Li2TlSbBr6 (R-3) by HSE06 hybrid DFT => theoretical least direct gap 3.00 eV, theoretical band gap with spin-orbit coupling 2.60 eV, theoretical least direct gap with spin-orbit coupling 2.60 eV
Fm-3m SrO(100) on Pm-3m Sr3BiN(100) by r²SCAN+rVV10 => work of separation 0.803 J/m², shortest distance across 2.49 Å, interface dipole -0.569 eV
LiICl2 (P6_3/mmc), at 0.5 GPa by r2SCAN meta-GGA => onset of strong absorption (10 per μm) 3.545 eV, reflectance at 589 nm 14.54 %, refractive index at 589 nm 2.232, extinction coefficient at 589 nm 0.036, refractive index at 193 nm 1.536, extinction coefficient at 193 nm 0.508
AgAlSiSe4 (I-4), +2% uniaxial strain along [001], other dimensions held by r2SCAN meta-GGA => lowest optical phonon at the zone centre (negative if imaginary) 50.56 cm⁻¹, mean electronic relative permittivity 6.152, long-wavelength refractive index (mean over directions) 2.480, birefringence (extraordinary less ordinary index) -0.031
stannite-type CuZn2InSe4 by r2SCAN meta-GGA => density 5.49 g/cm³, energy above competing phases 5 meV/atom, cohesive energy 3.12 eV/atom
Sr2ZrVO6 (strontium zirconium vanadium oxide) (Pnma) by r²SCAN+U => largest spin moment within a sphere 0.76 μB, best other order less best altermagnet -14 meV per magnetic atom
SrNb2O6 (strontium metaniobate) (P-31m) by DFT (PBEsol) => median energy of the optical transitions 7.454 eV
Zn3Al2SeS5 (R3), p-type transport by HSE06 + spin-orbit coupling => highest power factor over relaxation time (300 K) 10 ×10¹⁰ W/(m K² s), highest power factor over relaxation time (600 K) 21 ×10¹⁰ W/(m K² s), highest power factor over relaxation time (900 K) 29 ×10¹⁰ W/(m K² s)